First-principles data

r²SCAN+rVV10 with HSE06 band edges predicts that substitutional phosphorus on the sulfur site in alpha-La2S3 (4c site at fractional coordinates (0.15, 0.25, 0.78), growth optimized for forming this defect) (remark: further charges may be stable) has a midgap formation energy of 0.73 eV. r²SCAN+rVV10 with HSE06 band edges gives Ti2AlC(0001) (P63/mmc) on top of LiC(112) (Immm) (remark: this method failed a lab check: a barrier's change between two metals on one substrate) a Schottky barrier Φ_n of 0.605 eV and a Schottky barrier Φ_p of 4.04 eV. r²SCAN+D3(BJ) predicts that C5H3I2N (Fmm2) (+1.5% uniaxial strain along [100], other dimensions held) has a directionally averaged hole effective mass (harmonic mean) of 1.046 m0, a strain energy E_s of 0.167 meV atom⁻¹ and an axial stress under uniaxial loading (tensile positive) of 0.215 GPa. HSE06 gives substitutional boron on the carbon site next to substitutional germanium on the silicon site in 4H-SiC (P63mc) a (+/0) charge transition level above the VBM of 0.11 eV, a donor ionization energy (+/0) of 3.03 eV, an acceptor ionization energy (0/-) of 0.62 eV and a (0/-) charge transition level below the CBM of 2.52 eV. HSE06 with spin–orbit coupling predicts that electrons in perovskite KZnF3 (Pm-3m) has a maximum power factor per unit relaxation time (PF/τ) at 300 K of 2.8 ×10¹⁰ W/(m K² s), a maximum power factor per unit relaxation time (PF/τ) at 600 K of 8.0 ×10¹⁰ W/(m K² s) and a maximum power factor per unit relaxation time (PF/τ) at 900 K of 14 ×10¹⁰ W/(m K² s). a photodiode's simulation (drift-diffusion, with HSE06's gap and AMSET on r²SCAN's bands) gives SiS2 (P21/c) a PD bandwidth of 6.62 GHz, a bandwidth-efficiency product (BEP) of 6.62 GHz, a saturation current density J_sat of 397.5 A/cm² and a photodiode quantum efficiency (QE) at 213 nm of 100 %. r²SCAN+rVV10 gives Cs5PtBi2 (R-3m) an orbital-resolved DOS at E_F for Pt 5d (eV⁻¹ per Pt atom) of 1.00, an orbital-resolved DOS at E_F for Bi 6s (eV⁻¹ per Bi atom) of 0.004 and an orbital-resolved DOS at E_F for Bi 6p (eV⁻¹ per Bi atom) of 1.09. PBEsol predicts that Cd3MgS2Te2 (P3m1) (under 6 GPa pressure) (remark: without LO-TO splitting) has a highest optical phonon frequency at Γ of 411 cm^-1. r²SCAN+rVV10 predicts that Sr2ZnI6 (P-1) has a volumetric mass density of 4.52 g/cm³, a formation energy ΔE_cp relative to the most competing phases of 24 meV atom⁻¹ and a cohesive energy (E_coh) of 3.08 eV/atom. r2SCAN predicts that Ta2RhPt (I4/mmm) has a volume per atom of 15.8 Å³/atom. r²SCAN with HSE06 band edges predicts that Ga vacancy in ZnGa4As4S (R3m) (site 3a at 0 0 0.4) (remark: further charges may be stable) has an unpaired electron number in the q = -2 state of 1 and an unpaired electron number in the q = -3 state of 0.00. r2SCAN gives Zr3Ni2IrZn3 (P-62m) a shear modulus of 51.0 GPa, a Young's modulus E of 137 GPa, a Poisson's ratio ν of 0.35, a volumetric mass density of 9.05 g/cm³, a bulk modulus B of 146 GPa and an A^U of 0.73. PBEsol+DMFT gives PtRhB2 (I-4m2) (at 3 GPa) a largest persistent d-electron local moment in the paramagnet of 0.105 μ_B, a largest instantaneous d-shell magnetic moment of 1.252 μ_B and an effective mass enhancement of 1.090. r²SCAN+D3(BJ)-ATM predicts that Ti4N2O5 (I4cm) (in the Zr4N2O5 lattice) has a computed lowest direct bandgap of 1.780 eV. PBEsol predicts that HfGeO4 (Cmmm) has a static refractive index n(0) averaged over directions of 2.165. r²SCAN+U predicts that K2Ni3F8 (C2/m) (remark: without LO-TO splitting) has a highest optical phonon frequency at Γ of 442 cm^-1.